formula & space group & method & remark & result \\
\hline
CuRhO2 & P63/mmc & HSE06 & - & 300 K lattice thermal conductivity (LTC) along a from the Peierls–Boltzmann equation using HSE06 110.15 W/m-K; BTE-calculated LTC along the b axis at 300 K using HSE06 110.15 W/m-K; lattice part of the thermal conductivity parallel to c at 300 K (Boltzmann transport theory, HSE06 hybrid DFT) 90.00 W/m-K; thermal-conductivity-weighted median phonon mean free path at 300 K from HSE06 BTE calculations 162.3 nm; κL,avg (300 K, isotopically pure, BTE, HSE06) 108.81 W/m-K; τ_4ph⁻¹/τ_tot⁻¹ for heat-carrying phonons at T = 300 K (HSE06, Boltzmann equation) 7.0 % \\
orthorhombic HoY7O12 & I2_12_12_1 & HSE06 & - & 300 K lattice thermal conductivity (LTC) along a from the Peierls–Boltzmann equation using HSE06 10.42 W/m-K; BTE-calculated LTC along the b axis at 300 K using HSE06 10.34 W/m-K; lattice part of the thermal conductivity parallel to c at 300 K (Boltzmann transport theory, HSE06 hybrid DFT) 10.31 W/m-K; thermal-conductivity-weighted median phonon mean free path at 300 K from HSE06 BTE calculations 129.7 nm; κL,avg (300 K, isotopically pure, BTE, HSE06) 10.36 W/m-K; 4-phonon to total scattering rate ratio τ_4ph⁻¹/τ_tot⁻¹ for heat-carrying modes at 300 K (HSE06) 1.92 % \\
monoclinic BeP2 & C2/c & HSE06 & - & 300 K lattice thermal conductivity (LTC) along a from the Peierls–Boltzmann equation using HSE06 100.16 W/m-K; BTE-calculated LTC along the b axis at 300 K using HSE06 97.65 W/m-K; lattice part of the thermal conductivity parallel to c at 300 K (Boltzmann transport theory, HSE06 hybrid DFT) 86.98 W/m-K; thermal-conductivity-weighted median phonon mean free path at 300 K from HSE06 BTE calculations 414.9 nm; κL,avg (300 K, isotopically pure, BTE, HSE06) 94.15 W/m-K; τ_4ph⁻¹/τ_tot⁻¹ for heat-carrying phonons at T = 300 K (HSE06, Boltzmann equation) 4.8 % \\
orthorhombic ThHf2N4 & Cmcm & HSE06 & k-mesh untested & 300 K lattice thermal conductivity (LTC) along a from the Peierls–Boltzmann equation using HSE06 11.84 W/m-K; BTE-calculated LTC along the b axis at 300 K using HSE06 7.29 W/m-K; lattice part of the thermal conductivity parallel to c at 300 K (Boltzmann transport theory, HSE06 hybrid DFT) 7.07 W/m-K; κL,avg (300 K, isotopically pure, BTE, HSE06) 8.75 W/m-K; κph at 300 K along the most thermally conductive direction, from the BTE at the HSE06 level 11.84 W/m-K \\